DFT results

Zr2Ag (I4/mmm) by r2SCAN meta-GGA => real relative permittivity (n² − k²) at 633 nm -0.12, imaginary relative permittivity (2nk) at 633 nm 25
Mg2NiIn (P4/mmm) by r2SCAN meta-GGA => real relative permittivity (n² − k²) at 633 nm -14, imaginary relative permittivity (2nk) at 633 nm 19
Sr3CaSn12 (P4/mmm) by r2SCAN meta-GGA => real relative permittivity (n² − k²) at 633 nm -31, imaginary relative permittivity (2nk) at 633 nm 20
LaAg2Al4 (Cmmm) by r2SCAN meta-GGA => real relative permittivity (n² − k²) at 633 nm -10, imaginary relative permittivity (2nk) at 633 nm 21
Zr4C2O (C2/m) by r2SCAN meta-GGA => real relative permittivity (n² − k²) at 633 nm 1.9, imaginary relative permittivity (2nk) at 633 nm 17
Y4ZnS3 (I4/mmm) by r2SCAN meta-GGA => real relative permittivity (n² − k²) at 633 nm -1.1, imaginary relative permittivity (2nk) at 633 nm 11
BaSrSb (F-43m) by r2SCAN+rVV10 => real relative permittivity (n² − k²) at 633 nm 6.9, imaginary relative permittivity (2nk) at 633 nm 1.9
Gd2IrPb (P4/mmm) by r2SCAN meta-GGA => real relative permittivity (n² − k²) at 633 nm -0.85, imaginary relative permittivity (2nk) at 633 nm 21
RhGaAl4 (I4_1/amd) by r2SCAN meta-GGA => real relative permittivity (n² − k²) at 633 nm -0.11, imaginary relative permittivity (2nk) at 633 nm 11
Ti3Ta (Cmcm) by r2SCAN meta-GGA => real relative permittivity (n² − k²) at 633 nm 2.4, imaginary relative permittivity (2nk) at 633 nm 27
FeNi2Cu (Pmmm) by r2SCAN meta-GGA => real relative permittivity (n² − k²) at 633 nm -6.2, imaginary relative permittivity (2nk) at 633 nm 23
CrNi6Cu (P4/mmm) by r2SCAN meta-GGA => real relative permittivity (n² − k²) at 633 nm -18, imaginary relative permittivity (2nk) at 633 nm 30